First-principles data

Zn2CdGe3As6 (C2) by vdW-DF-cx (remark: doubtful: it includes the strain energy of another functional's geometry) → energy relative to the composition-weighted average of ZnGeAs2 and CdGeAs2 in their P-4m2 forms 4.663 meV atom⁻¹